Simulation summary

| Formula | Symmetry | Theory | Result |
|---|---|---|---|
| Cr2MnSi | Immm, no. 71 | r²SCAN | AFM–PM transition temperature T_N 1200 K; mean-field critical temperature 1730 K; θ_CW -2200 K |
| Cl4F2Rb2Ru | C2/m, no. 12 | r2SCAN+rVV10 | AFM–PM transition temperature T_N 6.2 K; mean-field critical temperature 8.5 K; θ_CW -7.7 K; total magnon bandwidth W_mag 2.3 meV; maximum spin wave speed c_max 1.7 km/s; velocity of the slowest spin waves 0.92 km/s |
| Co2HfYZn | Imm2, no. 44 | r²SCAN | AFM–PM transition temperature T_N 149 K; mean-field critical temperature 355 K; θ_CW 257 K; total magnon bandwidth W_mag 369 meV |
| NiO6Pt3 | Cmmm, no. 65 | r2SCAN+U | AFM–PM transition temperature T_N 12 K; mean-field critical temperature 17 K; θ_CW -14 K; total magnon bandwidth W_mag 5.6 meV; maximum spin wave speed c_max 2.4 km/s; velocity of the slowest spin waves 1.1 km/s |
| Br8EuFe2 | C2/m, no. 12 | r2SCAN+U | AFM–PM transition temperature T_N 46 K; mean-field critical temperature 84 K; θ_CW -92 K; total magnon bandwidth W_mag 8.9 meV; maximum spin wave speed c_max 3.5 km/s; velocity of the slowest spin waves 2.1 km/s |
| MnO6WZn2 | P2_1/c, no. 14 | r2SCAN+U | AFM–PM transition temperature T_N 8.6 K; mean-field critical temperature 12 K; θ_CW -16 K; total magnon bandwidth W_mag 1.4 meV; maximum spin wave speed c_max 0.93 km/s; velocity of the slowest spin waves 0.38 km/s |
| GaIrMnO6 | C2/c, no. 15 | r2SCAN+U | AFM–PM transition temperature T_N 240 K; mean-field critical temperature 483 K; θ_CW -369 K |
| C6H16Cl4MnN2 | P2_1/m, no. 11 | r2SCAN+rVV10 | AFM–PM transition temperature T_N 5.0 K; mean-field critical temperature 13 K; θ_CW -13 K; total magnon bandwidth W_mag 1.4 meV; maximum spin wave speed c_max 1.2 km/s; velocity of the slowest spin waves 0.22 km/s |